1. beta-Si3N4 [P63/m, hexagonal], +0.5% (0001) biaxial strain: r²SCAN strain energy 0.952 meV per atom, ⟨σ∥⟩ (tension positive) 2.920 GPa
2. KCdAs [P4/nmm]: r²SCAN+rVV10 dNN(Cd–As) 2.80 Å, dNN(K–As) 3.40 Å
3. RbCuAsCl6 [C2]: r²SCAN+rVV10 local magnetic moment on Cu 0.60 Bohr magnetons
4. PtAuF6 [P-1, triclinic]: r²SCAN intralayer electron effective mass 4.4 m₀, density-of-states mass of conduction electrons 14 m₀, Nc at 300 K 1.2e+21 cm⁻³, energy separation to the next conduction band of the same spin 1.09 eV, valence-band hole effective mass 4.9 m₀, in-plane hole effective mass 4.9 m₀
5. Ca4TeSI2 [P2/m, monoclinic], at the lattice parameters of Ba4TeSI2: r²SCAN (remark: without LO-TO splitting) ω_max(Γ) 192 1/cm
6. BaYCuTe2Se [Cmcm, orthorhombic], T = 300 K: r²SCAN+rVV10 frequency below which phonons contribute 50% of κL in 100 nm grains 43 1/cm, frequency below which phonons contribute 90% of κL in 100 nm grains 118 1/cm
7. InGa4AlSb6(010) [Cm, monoclinic], film thickness 19.6 Å: GGA-PBEsol surface ionization potential (IP) 4.54 eV
8. ZrSi2 in contact with In2AsP(110): r²SCAN interfacial energy -0.19 J m⁻²
9. CsNa2Be6(BO3)5 [C2, monoclinic]: HSE calculated VBM–CBM gap 6.19 eV
10. La9AlGe3S21 [R3, rhombohedral]: r²SCAN shear modulus 30.7 GPa, Young's modulus 79.4 GPa, ν 0.29, volumetric mass density 4.42 g cm⁻³, bulk modulus B 63.1 GPa, universal anisotropic index 0.21
11. CuAlTeSe [I212121, orthorhombic], hole carriers: r²SCAN with spin–orbit coupling (remark: The undoped crystal's own electrons and holes change the coefficient by 10 μV/K or more up to 10¹⁸ per cm³ at 900 K, and the second set's often at heavier doping and lower temperature too. Those values hang on the gap, and on giving electrons and holes the same relaxation time. r2SCAN usually makes a gap too narrow. HSE06 gives these bands a gap of 1.70 eV) S at carrier concentration 1e+18 cm⁻³ and T = 600 K 641 μV/K, S at carrier concentration 1e+19 cm⁻³ and T = 600 K 444 μV/K, S at carrier concentration 1e+20 cm⁻³ and T = 600 K 261 μV/K, S at carrier concentration 1e+21 cm⁻³ and T = 600 K 131 μV/K
12. Au2GeSe3 [Cc, monoclinic]: TASK (remark: doubtful) electron band mass 1.19 m₀
13. TlCdF3 [R3c, rhombohedral]: r²SCAN calculated direct band gap 4.39 eV, calculated electronic band gap Eg with SOC included 4.24 eV
14. ZrMo2SiC4(11-20) [P3m1, trigonal], film thickness 8.5 Å: r²SCAN+rVV10 WF 4.00 eV
15. C17H14O2 [Cc, monoclinic]: r²SCAN+rVV10 c-axis hole effective mass 2.6 m₀, mh* (⊥ bc plane) 14 m₀, effective mass of holes in the b direction 42 m₀
16. Ca3Al2P4 [C2/c, monoclinic], aluminum interstitial (Al_i): HSE (-1/0) defect level above the top of the valence band 1.77 eV, (-1/0) defect level below the bottom of the conduction band 0.16 eV